First-principles data

r2SCAN gives Sc$_{3}$CoAl$_{3}$Si$_{2}$ in P$\bar{6}$2m an energy above hull of 0.0 meV/atom, a cohesive energy of 4.84 eV/atom, a states at Fermi level of 0.30 per eV per atom, an unenhanced Sommerfeld coefficient of 6.30 mJ/(mol K²) and a density of 3.72 g/cm³.
r2SCAN predicts that HT-TiPtGe has a lowest optical phonon at the zone centre (negative if imaginary) of 54.44 cm⁻¹, a mean linear thermal expansion coefficient at 300 K of 9.595 10⁻⁶/K, a mean Grüneisen parameter at 300 K of 2.133, a heat capacity at constant pressure at 300 K of 71.97 J/(mol K) and an entropy at 298.15 K of 98.49 J/(mol K).
r2SCAN predicts that Sr2InGaS5 in Cmc21 has a vibrational entropy (50 K) of 35.1 J/(mol K), a vibrational entropy (100 K) of 103.5 J/(mol K), a vibrational entropy (200 K) of 216.9 J/(mol K), a vibrational entropy (298 K) of 297.0 J/(mol K), a vibrational entropy (600 K) of 447.3 J/(mol K) and a vibrational entropy (1000 K) of 560.7 J/(mol K).
r2SCAN gives Sc5O2 in C2/c an energy above hull of 47 meV/atom, a cohesive energy of 5.48 eV/atom, a states at Fermi level of 0.17 per eV per atom, an unenhanced Sommerfeld coefficient of 2.80 mJ/(mol K²) and a density of 3.64 g/cm³.
a learned potential, harmonic, on a structure that the potential relaxed and DFT didn't gives MgSc$_{2}$S$_{4}$ (magnesium scandium sulfide) in C2/m a ratio of the lowest phonon gap's upper edge to its lower (1 if there is no gap) by a learned potential of 1, a zero-point energy by a learned potential of 44.0 meV per atom and a vibrational entropy at 298 K by a learned potential of 173.6 J/(mol K).
r2SCAN predicts that delta-NiIn in Pm-3m has a mean linear thermal expansion coefficient at 300 K of 17.32 10⁻⁶/K, a mean Grüneisen parameter at 300 K of 2.659, a heat capacity at constant pressure at 300 K of 50.76 J/(mol K) and an entropy at 298.15 K of 77.82 J/(mol K).
PBEsol+DMFT predicts that YHfNi in P4/nmm has an electronic heat capacity coefficient γ of 7.140 mJ/(mol K²).
PBEsol+DMFT predicts that AlRuO$_{3}$ in Pm$\bar{3}$m has an electronic heat capacity coefficient γ of 15.665 mJ/(mol K²).
r2SCAN gives HfSbAs in P4/nmm an energy above hull of 130 meV/atom, a cohesive energy of 4.56 eV/atom, a states at Fermi level of 0.43 per eV per atom, an unenhanced Sommerfeld coefficient of 3.03 mJ/(mol K²), a density of 9.80 g/cm³ and a formation energy with spin-orbit coupling of -0.640 eV/atom.
r2SCAN+rVV10 predicts that a-La$_{18.6}$Zr$_{15.3}$Ge$_{2.6}$O$_{63.6}$ (remark: a learned potential made the glass) has a vibrational entropy at 300 K of 2.73 k_B per atom and a zero-point energy of 59.3 meV/atom.
r2SCAN gives La$_{3}$Mg$_{3}$Co$_{2}$ in C2/m an energy above hull of 100 meV/atom, a cohesive energy of 3.31 eV/atom, a states at Fermi level of 0.68 per eV per atom, an unenhanced Sommerfeld coefficient of 12.88 mJ/(mol K²) and a density of 4.95 g/cm³.
r2SCAN predicts that CaAgAl$_{4}$ in Cmcm has an energy above hull of 68 meV/atom, a cohesive energy of 3.41 eV/atom, a states at Fermi level of 0.22 per eV per atom, an unenhanced Sommerfeld coefficient of 3.12 mJ/(mol K²) and a density of 3.66 g/cm³.
r2SCAN+rVV10 gives V$_{2}$CSe$_{2}$ in R$\bar{3}$m an energy above hull of 108 meV/atom, a cohesive energy of 5.35 eV/atom, a states at Fermi level of 0.21 per eV per atom, an unenhanced Sommerfeld coefficient of 2.50 mJ/(mol K²) and a density of 5.97 g/cm³.
r2SCAN gives CoAuS2 in R-3m an isochoric heat capacity (50 K) of 22.0 J/(mol K), an isochoric heat capacity (100 K) of 42.4 J/(mol K), an isochoric heat capacity (200 K) of 73.2 J/(mol K), an isochoric heat capacity (298 K) of 86.0 J/(mol K), an isochoric heat capacity (600 K) of 96.0 J/(mol K) and an isochoric heat capacity (1000 K) of 98.4 J/(mol K).
PET-MAD, harmonic, at constant volume, on a structure that the potential relaxed and DFT didn't predicts that InAlSnO$_{4}$ in C2/m has a harmonic heat capacity at 298 K by a learned potential of 132.3 J/(mol K).
r2SCAN gives Ba$_{3}$CaIrO$_{6}$ in R$\bar{3}$c an isochoric heat capacity (50 K) of 54 J/(mol K), an isochoric heat capacity (100 K) of 120 J/(mol K), an isochoric heat capacity (200 K) of 200 J/(mol K), an isochoric heat capacity (298 K) of 234 J/(mol K), an isochoric heat capacity (600 K) of 263 J/(mol K) and an isochoric heat capacity (1000 K) of 271 J/(mol K).